DFT results

[the Boltzmann equation for a metal (on r2SCAN's electron-phonon coupling, with PBEsol's spin-orbit correction)] Li₂PdSn in F-43m, spin-orbit: if heavy: phonon-limited resistivity at 300 K = 8.51 μΩ cm, phonon-limited resistivity at 300 K along the best direction in r2SCAN, with any correction for spin-orbit coupling = 8.51 μΩ cm, ratio of the highest to the lowest resistivity by direction in r2SCAN, with any correction for spin-orbit coupling = 1.00, mean free path of electrons at 300 K in r2SCAN, with any correction for spin-orbit coupling = 11.3 nm, Drude lifetime of the electrons at 300 K in r2SCAN, with any correction for spin-orbit coupling = 10.9 fs, resistivity at 300 K of a square wire 8 nm wide in r2SCAN, with any correction for spin-orbit coupling = 19.9 μΩ cm
[phonons alone in r2SCAN, at 300 K] Ni2ZnGe in Fm-3m, spin-orbit: if heavy: phonon-limited resistivity at 300 K = 15.09 μΩ cm, mean free path of electrons at 300 K in r2SCAN, with any correction for spin-orbit coupling = 6.3 nm